Crystal & Symmetry & Method & Result \\
\hline
CrAgAu$_6$ & P4/mmm & r2SCAN & mean Cr Bader volume 11.3 Å³; mean Ag Bader volume 15.3 Å³; mean Au Bader volume 18.6 Å³ \\
Cs$_3$Mg$_2$Br$_7$ & I4/mmm & r2SCAN+rVV10 & mean Cs Bader volume 37.7 Å³; mean Mg Bader volume 6.0 Å³; mean Br Bader volume 38.5 Å³ \\
URhAl & P$\bar{6}$2m & r2SCAN & mean U Bader volume 20.8 Å³; mean Rh Bader volume 25.5 Å³; mean Al Bader volume 10.4 Å³ \\
C$_2$H$_6$OSe & P$\bar{1}$ & r2SCAN+rVV10 & mean C Bader volume 11.4 Å³; mean H Bader volume 5.9 Å³; mean O Bader volume 17.1 Å³; mean Se Bader volume 19.4 Å³ \\
CaAcReO$_6$ & P312 & r2SCAN & mean Ca Bader volume 11.5 Å³; mean Ac Bader volume 23.4 Å³; mean Re Bader volume 8.6 Å³; mean O Bader volume 15.7 Å³ \\
La3Ni4In4 & Immm & r2SCAN & mean La Bader volume 22.7 Å³; mean Ni Bader volume 19.2 Å³; mean In Bader volume 22.3 Å³ \\
Nd$_2$OSeF$_2$ & P6$_3$/m & r2SCAN & mean Nd Bader volume 16.9 Å³; mean O Bader volume 12.9 Å³; mean Se Bader volume 31.8 Å³; mean F Bader volume 13.3 Å³ \\
U$_3$Cu$_2$Sb$_3$ & P6$_3$/mmc & r2SCAN & mean U Bader volume 23.9 Å³; mean Cu Bader volume 16.0 Å³; mean Sb Bader volume 33.2 Å³ \\
C$_4$H$_8$Br$_2$N$_4$Zn & P2$_1$/c & r2SCAN+rVV10 & mean Zn Bader volume 12.4 Å³; mean C Bader volume 8.5 Å³; mean N Bader volume 12.9 Å³; mean H Bader volume 5.9 Å³; mean Br Bader volume 41.8 Å³ \\
SrCaCuAs$_2$ & Cmc2$_1$ & r2SCAN & mean Sr Bader volume 21.1 Å³; mean Ca Bader volume 13.5 Å³; mean Cu Bader volume 16.5 Å³; mean As Bader volume 35.3 Å³ \\
Nd$_3$Pd$_5$Sn$_5$ & C2/m & r2SCAN & mean Nd Bader volume 20.0 Å³; mean Pd Bader volume 21.2 Å³; mean Sn Bader volume 23.5 Å³ \\
Y$_3$InC$_3$ & Pmma & r2SCAN & mean Y Bader volume 16.2 Å³; mean In Bader volume 33.1 Å³; mean C Bader volume 16.5 Å³ \\
YScMg & P4/nmm & r2SCAN & mean Y Bader volume 25.6 Å³; mean Sc Bader volume 25.6 Å³; mean Mg Bader volume 27.2 Å³ \\
C11H24BrNO2 & P-1 & r2SCAN+rVV10 & mean C Bader volume 8.2 Å³; mean H Bader volume 6.2 Å³; mean O Bader volume 18.0 Å³; mean N Bader volume 7.3 Å³; mean Br Bader volume 41.4 Å³ \\
MnCrTe$_3$ & R$\bar{3}$ & r2SCAN+rVV10 & mean Mn Bader volume 13.1 Å³; mean Cr Bader volume 12.5 Å³; mean Te Bader volume 34.4 Å³ \\
Na$_2$LiMnCl$_6$ & P1 & r2SCAN+U & mean Na Bader volume 9.5 Å³; mean Li Bader volume 3.9 Å³; mean Mn Bader volume 9.7 Å³; mean Cl Bader volume 31.9 Å³ \\
KCu$_2$TaSe$_4$ & Ama2 & r2SCAN+rVV10 & mean K Bader volume 23.3 Å³; mean Cu Bader volume 14.5 Å³; mean Ta Bader volume 15.0 Å³; mean Se Bader volume 33.8 Å³ \\
tetragonal TiRh & - & r2SCAN & mean Ti Bader volume 9.6 Å³; mean Rh Bader volume 19.8 Å³ \\
Cs1 F5 Pd1 Zn1 & Imma, No. 74 & r2SCAN & mean Cs Bader volume 34.6 Å³; mean Zn Bader volume 8.5 Å³; mean Pd Bader volume 17.5 Å³; mean F Bader volume 14.0 Å³ \\
Ta$_2$VB$_2$ & P4/mbm & r2SCAN & mean Ta Bader volume 13.2 Å³; mean V Bader volume 10.3 Å³; mean B Bader volume 10.7 Å³ \\
Sr$_2$Al$_3$Si & R$\bar{3}$m & r2SCAN & mean Sr Bader volume 18.9 Å³; mean Al Bader volume 22.1 Å³; mean Si Bader volume 30.3 Å³ \\
VFeRuSi & F$\bar{4}$3m & r2SCAN & mean V Bader volume 9.0 Å³; mean Fe Bader volume 11.2 Å³; mean Ru Bader volume 16.4 Å³; mean Si Bader volume 12.1 Å³ \\
Hf$_3$Zr$_4$P$_8$ & C2/m & r2SCAN & mean Hf Bader volume 13.2 Å³; mean Zr Bader volume 13.3 Å³; mean P Bader volume 24.4 Å³ \\
TiF & R$\bar{3}$m & r2SCAN+U+rVV10 & mean Ti Bader volume 13.7 Å³; mean F Bader volume 13.1 Å³ \\